First-principles data

ordered LuSe0.5S0.5 (P4/mmm) by vdW-DF-cx => volume per atom 20.5 A^3/atom